First-principles data

DFT (PBEsol) predicts that CeCoNiAs2 in P4/nmm has a formation energy of -0.87 eV/atom.

DFT (r2SCAN) gives SrAg2 in P6/mmm a states at the Fermi level of 0.37 per eV per atom.

r²SCAN+U gives AgV6O15 in Cm an elastic constant (C11) of 96.2 GPa, an elastic constant (C12) of 68.2 GPa, an elastic constant (C13) of 47.4 GPa, an elastic constant (C22) of 291 GPa, an elastic constant (C23) of 82.0 GPa and an elastic constant (C33) of 140 GPa.

r²SCAN+rVV10 gives P63/mmc Hf(0001) on Fddd SrN6(001) (remark: this method failed a lab check: work of separation) a work of separation of 3.93 J/m².